First-principles data

r2SCAN gives Ca3SiO5 [P4/ncc] a density of 3.19 g/cm³, an energy above competing phases of 17 meV/atom and a cohesive energy of 6.08 eV/atom. Experiment gives Ca3SiO5 (phase not stated) a density of 3.15 g/cm³.
r2SCAN+rVV10 predicts that KAg2TaSe4 [Ama2] has a density of 5.35 g/cm³, an energy above competing phases of 17 meV/atom and a cohesive energy of 4.03 eV/atom.
r2SCAN predicts that Mn₂FeNi [P4/mmm] has a density of 7.73 g/cm³, an energy above competing phases of 83 meV/atom, a cohesive energy of 4.01 eV/atom and a states at Fermi level of 0.45 per eV per atom.
r2SCAN+U gives Cs₂NaCeF₆ [P3̄m1] a density of 4.46 g/cm³ and an energy above competing phases of 23 meV/atom.
r2SCAN predicts that NaLiBr₂ [Pmc2₁] has a density of 2.66 g/cm³, an energy above competing phases of 53 meV/atom and a cohesive energy of 3.05 eV/atom.
r2SCAN+rVV10 gives LiI [P6₃/mmc] a density of 4.17 g/cm³, an energy above competing phases of -939 meV/atom and a cohesive energy of 2.89 eV/atom. Measurements on LiI (Fm-3m) find a cohesive energy of 130 kcal/mol (heat of vaporization). Measurements on LiI (rock salt, Fm-3m) find a density of 4.067 g/cm³ (single crystal, 295 K, X-ray).
r2SCAN+rVV10 predicts that chalcopyrite AgGaSe2 [I-42d] has a density of 5.69 g/cm³, an energy above competing phases of -28 meV/atom and a cohesive energy of 3.42 eV/atom. As measured, it has a density of 5.84 g/cm³ (chalcopyrite, X-ray) and a cohesive energy of 3.651 eV per atom (mass spectrometry).
r2SCAN predicts that Ti3TlN [Pm-3m] has a density of 8.07 g/cm³, a cohesive energy of 5.05 eV/atom and a states at Fermi level of 0.43 per eV per atom.
r2SCAN+D4 predicts that NiAs-type ZrTe [P6₃/mmc] has a density of 7.60 g/cm³, an energy above competing phases of 82 meV/atom and a states at Fermi level of 0.37 per eV per atom.
r2SCAN+rVV10 gives InGeTe [P3̄m1] (spin-unpolarized) a density of 5.62 g/cm³, a cohesive energy of 3.33 eV/atom and a states at Fermi level of 0.01 per eV per atom.
r2SCAN+rVV10 predicts that Mn2ZnAs2 [Cm] has a density of 5.79 g/cm³, an energy above competing phases of 41 meV/atom and a cohesive energy of 3.27 eV/atom.
r2SCAN predicts that LiGaGe₂N₄ [P2₁] has a density of 5.24 g/cm³, an energy above competing phases of 3 meV/atom and a cohesive energy of 4.42 eV/atom.
r2SCAN gives Cs₃Mo₂Br₉ [R3m] a density of 4.49 g/cm³, an energy above competing phases of 9 meV/atom and a cohesive energy of 3.20 eV/atom.
r2SCAN gives CsAu(IO3)4 [I-4] a density of 4.66 g/cm³, an energy above competing phases of 78 meV/atom and a cohesive energy of 2.78 eV/atom.
r2SCAN predicts that BiTi2PS2 [R-3m] has a density of 5.55 g/cm³, an energy above competing phases of 60 meV/atom, a cohesive energy of 4.63 eV/atom and a states at Fermi level of 0.46 per eV per atom.
r2SCAN gives RhF₆ [R3̄] a density of 3.70 g/cm³, an energy above competing phases of -105 meV/atom and a cohesive energy of 2.96 eV/atom. Experiment gives RhF6 (cubic, Im-3m) a density of 3.1 g/cm³ (298 K).